TiPdPt6 (space group P4/mmm) by r²SCAN -> unit-cell volume 120.7 Å³, number of formula units Z 1, volume per atom 15.09 Å³
LaGaB2O6 (space group R-3) by r²SCAN -> volume of the unit cell (hexagonal axes) 330.0 Å³, number of atoms in the cell 30
NbNiPt (space group C2/c) by r²SCAN -> cell volume V (Z = 4) 173.1 Å³
indium monotelluride (space group P63/mmc, No. 194) by PET-OMat-S (machine-learned potential) -> unit cell volume 126.1 Å³, number of formula units Z 2, volume per atom 31.53 Å³
ScSn2TaO6 (space group R3) by HSE06+D3 -> unit cell volume (hexagonal axes, Z = 3) 475.5 Å³
ScMoV4 (space group F-43m, No. 216) by HSE06 -> conventional cell volume 356.9 Å³, number of formula units Z 4
In4Al2AsSb5 (space group P3m1, No. 156) by PET-OMat-S (machine-learned potential) -> unit cell volume (Z = 1) 398.3 Å³, volume per atom 33.19 Å³
TbCoHg (space group Pnma, No. 62) by PBE -> conventional cell volume 479.5 Å³, number of atoms in the cell 24
CaLa2BiO6 (space group R-3, No. 148) by PBEsol -> unit cell volume (hexagonal axes, Z = 3) 487.0 Å³
NbCo4Ag (space group F-43m, No. 216) by PET-OMat-S (machine-learned potential) -> cell volume V (Z = 4) 307.1 Å³
Co2Pd3Fe (space group Pmm2, No. 25) by PBEsol -> unit cell volume 77.56 Å³, number of formula units Z 1
Pt2AgZn (space group Pmmm) by optB88-vdW -> unit-cell volume 63.01 Å³, number of formula units Z 1
InGaO3 (space group Cmc21) by MACE-MPA-0+D3(BJ) (machine-learned potential) -> volume of the conventional unit cell 255.5 Å³, number of formula units Z 4
Sc3InS6 (space group R3, No. 146) by r2SCAN+rVV10 -> volume of the conventional unit cell (hexagonal axes) 637.5 Å³, number of atoms in the cell 30
La3Se4 (space group I-43d) by BEEF-vdW -> unit cell volume (28 atoms) 769.7 Å³
LiRhTe2 (space group R-3m) by PBEsol -> conventional cell volume (hexagonal axes, 12 atoms) 266.1 Å³
beryllium carbide (space group Fm-3m, No. 225) by HSE06 -> cell volume 79.92 Å³, number of formula units Z 4
Ca4Rh2Au2CN (space group I4/mmm, No. 139) by WC -> cell volume V 377.7 Å³, number of formula units Z 2
YWN3 (space group C2/c, No. 15) by HSE06 -> volume of the unit cell (40 atoms) 609.9 Å³
HfSi6C4Ge3 (space group R3m, No. 160) by LDA -> unit cell volume (hexagonal axes, Z = 3) 595.4 Å³
Al8Te3Se3S2 (space group Pm, No. 6) by LDA -> unit cell volume 407.2 Å³, number of atoms in the cell 16
Janus SnSSe by PBE+D3(BJ) -> unit-cell volume (Z = 1) 72.13 Å³
Li5TcO5 (space group C2/m, No. 12) by r²SCAN -> unit-cell volume 203.5 Å³, number of atoms in the cell 22
Rb2IrF6 (space group P-3m1, No. 164) by PBE -> cell volume V 159.4 Å³, number of atoms in the cell 9